When Co2RhY6 (space group C2/m) is calculated with r2SCAN, the spontaneous magnetization is 0.015 T and the spin polarization at the Fermi level is -1 %.